DFT results

orthorhombic Ag5BiSe4 [Immm] by r2SCAN -> mean net atomic charge of Ag from Bader analysis 0.33 e, mean net atomic charge of Bi from Bader analysis 1.15 e, mean net atomic charge of Se from Bader analysis -0.70 e
orthorhombic RuV6W [Amm2] by r2SCAN -> mean net atomic charge of V from Bader analysis 0.47 e, mean net atomic charge of W from Bader analysis -1.16 e, mean net atomic charge of Ru from Bader analysis -1.66 e
monoclinic Ba2BrO2SSb [P21/m] by r2SCAN+rVV10 -> mean net atomic charge of Ba from Bader analysis 1.57 e, mean net atomic charge of Sb from Bader analysis 1.56 e, mean net atomic charge of O from Bader analysis -1.35 e, mean net atomic charge of S from Bader analysis -1.21 e, mean net atomic charge of Br from Bader analysis -0.81 e
hexagonal AlCuTi6 [P-6m2] by r2SCAN -> mean net atomic charge of Ti from Bader analysis 0.52 e, mean net atomic charge of Cu from Bader analysis -1.67 e, mean net atomic charge of Al from Bader analysis -1.45 e
orthorhombic MnPaPb2S5 [Cmc21] by r2SCAN -> mean net atomic charge of Pb from Bader analysis 1.11 e, mean net atomic charge of Mn from Bader analysis 1.20 e, mean net atomic charge of Pa from Bader analysis 2.22 e, mean net atomic charge of S from Bader analysis -1.13 e
orthorhombic FeGa4IrY2 [Amm2] by r2SCAN -> mean net atomic charge of Y from Bader analysis 1.67 e, mean net atomic charge of Fe from Bader analysis -0.39 e, mean net atomic charge of Ir from Bader analysis -1.64 e, mean net atomic charge of Ga from Bader analysis -0.33 e
Ge5SeS4 [C2/m] by r2SCAN -> mean net atomic charge of Ge from Bader analysis 0.85 e, mean net atomic charge of Se from Bader analysis -0.73 e, mean net atomic charge of S from Bader analysis -0.89 e
tetragonal AgAt2Tl [I4/mcm] by r2SCAN+rVV10 -> mean net atomic charge of Ag from Bader analysis 0.25 e, mean net atomic charge of Tl from Bader analysis 0.54 e, mean net atomic charge of At from Bader analysis -0.39 e
W5Mo [C2/m] by r2SCAN -> mean net atomic charge of W from Bader analysis -0.03 e, mean net atomic charge of Mo from Bader analysis 0.13 e
rhombohedral InMg2Pd4Sb [R-3m] by r2SCAN -> mean net atomic charge of Mg from Bader analysis 1.62 e, mean net atomic charge of Pd from Bader analysis -0.93 e, mean net atomic charge of In from Bader analysis 0.42 e, mean net atomic charge of Sb from Bader analysis 0.06 e
orthorhombic TiV14W [Cmmm] by r2SCAN -> mean net atomic charge of Ti from Bader analysis 0.92 e, mean net atomic charge of V from Bader analysis 0.05 e, mean net atomic charge of W from Bader analysis -1.60 e
tetragonal AlNi4 [I4/m] by r2SCAN -> mean net atomic charge of Ni from Bader analysis -0.51 e, mean net atomic charge of Al from Bader analysis 2.03 e
Hf4Ti2C3P3 [C2/c] by r2SCAN -> mean net atomic charge of Hf from Bader analysis 1.90 e, mean net atomic charge of Ti from Bader analysis 1.65 e, mean net atomic charge of C from Bader analysis -2.11 e, mean net atomic charge of P from Bader analysis -1.52 e
monoclinic GaNi8Si2 [C2/m] by r2SCAN -> mean net atomic charge of Ni from Bader analysis -0.19 e, mean net atomic charge of Ga from Bader analysis 0.39 e, mean net atomic charge of Si from Bader analysis 0.58 e
trigonal IrPt2 [P-3m1] by r2SCAN -> mean net atomic charge of Ir from Bader analysis 0.10 e, mean net atomic charge of Pt from Bader analysis -0.05 e
orthorhombic RbS4SiYb [P212121] by r2SCAN+rVV10 -> mean net atomic charge of Rb from Bader analysis 0.85 e, mean net atomic charge of Yb from Bader analysis 1.88 e, mean net atomic charge of Si from Bader analysis 2.71 e, mean net atomic charge of S from Bader analysis -1.36 e
Sr3Pd4Ga2 [C2/m] by r2SCAN -> mean net atomic charge of Sr from Bader analysis 1.34 e, mean net atomic charge of Pd from Bader analysis -0.99 e, mean net atomic charge of Ga from Bader analysis -0.03 e
cubic H3LiRa [Pm-3m] by r2SCAN -> mean net atomic charge of Li from Bader analysis 0.88 e, mean net atomic charge of Ra from Bader analysis 1.44 e, mean net atomic charge of H from Bader analysis -0.77 e
tetragonal Ga2RuV5 [P-4m2] by r2SCAN -> mean net atomic charge of V from Bader analysis 0.57 e, mean net atomic charge of Ru from Bader analysis -1.29 e, mean net atomic charge of Ga from Bader analysis -0.78 e
C12H12Cl2N4O4Pd [Cc] by r2SCAN+rVV10 -> mean net atomic charge of Pd from Bader analysis 0.69 e, mean net atomic charge of C from Bader analysis 0.11 e, mean net atomic charge of O from Bader analysis -0.50 e, mean net atomic charge of N from Bader analysis -0.40 e, mean net atomic charge of H from Bader analysis 0.23 e, mean net atomic charge of Cl from Bader analysis -0.57 e
rhombohedral AsU [R-3m] by r2SCAN -> mean net atomic charge of U from Bader analysis 1.60 e, mean net atomic charge of As from Bader analysis -1.60 e
monoclinic As4Hf2Ni2Pd2Ti [Pm] by r2SCAN -> mean net atomic charge of Hf from Bader analysis 1.73 e, mean net atomic charge of Ti from Bader analysis 1.44 e, mean net atomic charge of Ni from Bader analysis -0.22 e, mean net atomic charge of Pd from Bader analysis -0.50 e, mean net atomic charge of As from Bader analysis -0.86 e
orthorhombic Br5LiNa2Pb [Cmc21] by r2SCAN+rVV10 -> mean net atomic charge of Na from Bader analysis 0.89 e, mean net atomic charge of Li from Bader analysis 0.89 e, mean net atomic charge of Pb from Bader analysis 1.18 e, mean net atomic charge of Br from Bader analysis -0.77 e
rhombohedral Ba4Pd3 [R-3m] by r2SCAN -> mean net atomic charge of Ba from Bader analysis 1.08 e, mean net atomic charge of Pd from Bader analysis -1.44 e
trigonal Cs3F9LaNa2 [P-3m1] by r2SCAN -> mean net atomic charge of Cs from Bader analysis 0.92 e, mean net atomic charge of Na from Bader analysis 0.90 e, mean net atomic charge of La from Bader analysis 2.29 e, mean net atomic charge of F from Bader analysis -0.76 e
hexagonal Au2BaCa [P63/mmc] by r2SCAN -> mean net atomic charge of Ba from Bader analysis 1.21 e, mean net atomic charge of Ca from Bader analysis 1.28 e, mean net atomic charge of Au from Bader analysis -1.24 e
cubic IrSiSr [P213] by r2SCAN -> mean net atomic charge of Sr from Bader analysis 1.40 e, mean net atomic charge of Ir from Bader analysis -2.31 e, mean net atomic charge of Si from Bader analysis 0.91 e
ZnIn2GaSn2 [Ibam] by r2SCAN -> mean net atomic charge of Zn from Bader analysis 0.08 e, mean net atomic charge of In from Bader analysis 0.23 e, mean net atomic charge of Ga from Bader analysis -0.02 e, mean net atomic charge of Sn from Bader analysis -0.27 e
cubic Co4FeSc [F-43m] by r2SCAN -> mean net atomic charge of Sc from Bader analysis 1.54 e, mean net atomic charge of Fe from Bader analysis 0.20 e, mean net atomic charge of Co from Bader analysis -0.43 e
trigonal AgF6GeNa [P-31c] by r2SCAN -> mean net atomic charge of Na from Bader analysis 0.91 e, mean net atomic charge of Ag from Bader analysis 0.85 e, mean net atomic charge of Ge from Bader analysis 2.79 e, mean net atomic charge of F from Bader analysis -0.76 e
orthorhombic B14FeY [Imma] by r2SCAN -> mean net atomic charge of Y from Bader analysis 1.81 e, mean net atomic charge of Fe from Bader analysis 0.87 e, mean net atomic charge of B from Bader analysis -0.19 e
Ti3Ni5 [Ibam] by r2SCAN -> mean net atomic charge of Ti from Bader analysis 1.36 e, mean net atomic charge of Ni from Bader analysis -0.82 e